Calculated properties

Crystal & Symmetry & System & Theory & Result & experimental value \\
\hline
Sc2BiSe & R-3m & - & HSEsol & density of states within about 0.4 eV of the Fermi energy 0.380 states/eV per atom & - \\
scandium(III) fluoride & Pnma & - & DFT (r2SCAN) & magnetic moment per atom 0.00 Bohr magnetons per atom & - \\
Ba2Ti11O24 & P1 & - & DFT (r2SCAN) & electron effective mass m_n* (density of states) 11 m0; effective density of states in the conduction band at 300 K 9.2e+20 cm⁻³; spacing of the two lowest CBs 0.03 eV; hole effective mass m_p* 3.7 m0; hole DOS effective mass 4.7 m0; effective density of states at the valence band edge at 300 K 2.5e+20 cm⁻³ & - \\
TaV2Ga2 & P4/mbm & - & DFT (r2SCAN) & R at λ = 450 nm 51 %; R at λ = 550 nm 51 %; R at λ = 633 nm 53 %; R at λ = 650 nm 53 % & - \\
ZrIn2 & Pnma & - & DFT (r2SCAN) & nearest-neighbour In–In distance 2.96 Å; shortest Zr–In bond length 3.01 Å & - \\
Hg2ZnS3 & P3m1 & neutral S vacancy, site 1a at 0 0 0.25, S-rich & DFT (r2SCAN) & formation energy E_f 0.82 eV & - \\
Th3AsN3 & R-3 & - & DFT (r2SCAN) & E_hull 3 meV/atom; cohesive energy (E_coh) 6.83 eV atom⁻¹; mass per unit volume 8.86 g/cm3; formation enthalpy with spin-orbit coupling -1.822 eV atom⁻¹ & - \\
trimanganese silicide & Pm-3m & on the lattice of Mn3Ge & DFT (LDA) & density of states within about 0.2 eV of the Fermi energy 1.111 states/eV per atom; average electron speed at the Fermi level 2.074 10⁵ m/s; spin polarization around the Fermi energy 58.44 %; max. atomic spin moment m_s 1.485 μ_B & unstrained Mn3Si (DO3, Fm-3m): ordered moment 1.7 μB (for Mn, B site, neutron diffraction) \\